| Crystal | Symmetry | Case | Theory | Result | measured |
|---|---|---|---|---|---|
| triclinic C12H12Br2Cl2AgN2 | P-1 | - | rVV10 | formation energy from the elements -0.2 eV per atom | - |
| Ta-Ru-Cu compound TaRu$_{2}$Cu | #225 | - | PBEsol+DMFT | calculated VBM–CBM gap 0.0 eV | - |
| Ti-Pd-Cu compound TiPdCu$_{2}$ | #59 | - | DFT-r2SCAN | wavelength at the reflectance minimum 430 nm; reflectance at the dip 48 % | - |
| AgPSe | Pnma | +0.8% biaxial strain in the (001) plane | MVS | mean density of states in a window of roughly ±0.4 eV centred on E$_{F}$ 0.109 states/eV per atom | - |
| Ir2Ni | Immm | (001) surface, 11.7 Å film | DFT-HSE06 | mean density of states in a window of roughly ±0.2 eV centred on E$_{F}$ 0.792 states/eV per atom | - |
| LaSb3O9 | Cmcm | - | r2SCAN+rVV10 | bulk modulus B 154 GPa | - |
| In$_{4}$LiI$_{5}$ (indium lithium iodide) | #166 | constrained to the Ag$_{4}$LiI$_{5}$ lattice | DFT-PBEsol | lowest q = 0 optical phonon frequency ν$_{opt}$ (minus sign if imaginary) 48.12 cm-1 | - |
| CaNiAs2 | I4/mmm | - | DFT-r2SCAN | R at λ = 450 nm 47 %; R at λ = 550 nm 55 %; R at λ = 633 nm 64 %; R at λ = 650 nm 65 % | - |
| beta-silicon nitride | #176 | - | DFT-r2SCAN | shear modulus G 131 GPa; modulus of elasticity in tension 336 GPa | shear modulus = 123 GPa (β), Young's modulus = 317 GPa (β, ceramic, isotropic polycrystal) |
| C7H8Cl3N4ORe | P-1 | - | r2SCAN+rVV10 | energy above hull (E$_{hull}$) 279 meV atom⁻¹; cohesive energy 4.68 eV per atom; crystal density 2.68 g/cm^3; formation energy per atom including spin-orbit coupling -0.239 eV per atom | - |
| Ag$_{4}$CuPd$_{3}$O$_{8}$ (silver copper palladium oxide) | #12 | - | r2SCAN+U | spontaneous magnetization 0.048 T; Fermi-level spin polarization -55 % | - |
| PoSe2 | C2/m | - | r2SCAN's bands fitted to HSE06's (with spin-orbit coupling) | band gap used in the calculation (HSE06 with spin-orbit coupling) 0.49 eV | - |